Formula	Space group	Theory	Result
LaPdMnGe2	I-4m2	r2SCAN+rVV10	cell volume V 193.1 Å³; number of atoms in the cell 10
Cs2WO2F4	C2/m	PET-MAD-S 1.6 (machine-learned potential)	cell volume V 341.7 Å³; number of formula units Z 2
intermetallic Ba6Sr2Ag	P-6m2, No. 187	DFT-r2SCAN	cell volume V 531.3 Å³; number of atoms in the cell 9
titanium oxide (TiO2)	P4_2/nmc, No. 137	DFT-PBE	cell volume V 61.22 Å³; number of atoms in the cell 6
ordered Ga0.5Al0.5N	P3m1, No. 156	RPBE	cell volume V 45.65 Å³; number of atoms in the cell 4
ZrTi2TaGe2	P4mm	DFT-PBEsol	cell volume V (Z = 1) 99.99 Å³; volume per atom 16.67 Å³
Nb2SrCa2BaO9	P-3m1, No. 164	DFT-PBEsol	cell volume V (15 atoms) 231.8 Å³; volume per atom 15.45 Å³
Cd4SeTe3	P-4m2	DFT (LDA)	cell volume V 255.8 Å³; number of atoms in the cell 8
magnesium sulfide (MgS)	R3m, No. 160	DFT-PBE	cell volume V (hexagonal axes) 968.0 Å³; number of formula units Z 21
magnesium cadmium zinc sulfide (Mg3Cd3Zn2S8)	C2/m, No. 12	PET-OMat-S (machine-learned potential)	cell volume V 599.6 Å³; number of formula units Z 2
Ni4GaSi7	P-43m	DFT (LDA)	cell volume V 153.6 Å³; number of atoms in the cell 12; volume per atom 12.80 Å³
epsilon-GaTe	P-6m2, No. 187	SevenNet-0+D3(BJ) (machine-learned potential)	cell volume V (Z = 4) 240.0 Å³